DFT results

With HSE06 with spin–orbit coupling, we obtain for conduction electrons in monoclinic AlNbO4 a Seebeck coefficient S at T = 300 K and doping concentration 1e+18 cm⁻³ of -617 μV K⁻¹, a Seebeck coefficient S at T = 300 K and doping concentration 1e+19 cm⁻³ of -419 μV K⁻¹, a Seebeck coefficient S at T = 300 K and doping concentration 1e+20 cm⁻³ of -225 μV K⁻¹ and a Seebeck coefficient S at T = 300 K and doping concentration 1e+21 cm⁻³ of -69 μV K⁻¹.
Calculations on NiZnSn [F-43m, no. 216] with r2SCAN yield a modulus of rigidity of 40.3 GPa, a modulus of elasticity in tension of 108 GPa, a Poisson ratio (ν) of 0.34, a ρ of 7.93 g/cm^3, a bulk modulus B of 109 GPa and an elastic anisotropy (universal index) of 0.03.